Computed values

Within r²SCAN+rVV10 with HSE06 band edges, the Pd(111)/SnSe$_2$ monolayer contact (remark: the sheet didn't stay whole; this method failed a lab check: a barrier's change between two contacts, against spectra) is found to have a φ$_{Bn}$ of 0.179 eV and a φ$_{Bp}$ of 1.26 eV.